| Compound | Space group | Functional | Result |
|---|---|---|---|
| Au9InSb2 | P-3m1 | r2SCAN+rVV10 | unit cell volume 226.0 Å³; number of formula units Z 1 |
| scandium cobalt nickel silicide Sc₂CoNi₂Si₅ | Ibam, No. 72 | DFT-r2SCAN | unit cell volume 549.6 Å³; number of formula units Z 4; volume per atom 13.74 Å³ |